DFT results

SrZn₃(CO₃)₄ [R32] / r2SCAN / calculated minimum direct band gap: 4.77 eV